Computed values

## orthorhombic Ti5C4O (Immm), (0 0 1) face, 15.2 Å thick
PBEsol results
vacuum work function: 3.61 eV

## orthorhombic Tl2AgBrCl2 (Pnma)
r²SCAN with the gap of HSE06, with independent particles results
thin-film extinction coefficient (k) at λ = 193 nm: 1.38
n_film(193 nm): 2.54